Compound & Symmetry & System & Method & Conduction band minimum below the vacuum level [eV] \\
\hline
LiLa4NiO8 & Cmmm & (131) surface, ending in half a plane of O over 2 La, from the bulk band edges & DFT-HSE06 & 2.69 \\
strontium yttrium oxide (SrY$_2$O$_4$) & Cmcm & (130) surface, terminated by SrO over 2 O, from the bulk band edges & DFT-HSE06 & 0.61 \\
Al6 Ge5(01$\bar{1}$2) surface & R$\bar{3}$c & terminated by Al over Ge, from the bulk band edges & DFT-HSE06 & 4.08 \\
C2 F1 K1 O4 Sn1(100) surface & P2$_1$/c & terminated by Sn over O, from the bulk band edges & DFT-HSE06 & 2.47 \\
Pb4GeTe5 & I4 & (110) surface, 7.1 Å film & rev-vdW-DF2 & 3.50 \\
Cs4B9S9 & P-1 & (100) surface, ending in Cs3S over S, from the bulk band edges & DFT-r2SCAN & 1.15 \\
S5 Sc4 Se1(201) surface & C2/m & terminated by half a layer of Se over S, from the bulk band edges & DFT-HSE06 & 5.67 \\
Cu2 S2 Se2 Si1 Zn1(113) surface & Fmm2 & terminated by Se over Si, from the bulk band edges & DFT-HSE06 & 3.65 \\
Cr1 H6 K2 Na1(110) surface & Fm$\bar{3}$m & 5.7 Å thick film & GAM & 2.00 \\
Zn2MnTa2O8 & C2/c & (010) surface, ending in 2 O over Zn2MnO2 (out of Zn2MnTa2O2), 2 Ta (out of Zn2MnTa2O2) and 4 O, from the bulk band edges & r2SCAN+U & 2.40 \\
Al2 Ge2 O7(010) surface & P2$_1$/c & 9.6 Å thick film & DFT-PBEsol & 4.86 \\
K2MnF6 & Fm-3m & (111) surface, ending in K over 3 F, from the bulk band edges & DFT-HSE06 & 3.77 \\